Computed values

When YNiCu4 intermetallic in P-6m2, no. 187 is calculated with PBEsol, the 300 K nanowire resistivity for a square cross section 8 nm on a side is 16.1 micro-ohm cm.

When the titanium carbide Ti7C in P3m1, no. 156 is calculated with PBEsol, the 300 K nanowire resistivity for a square cross section 8 nm on a side is 61.6 micro-ohm cm.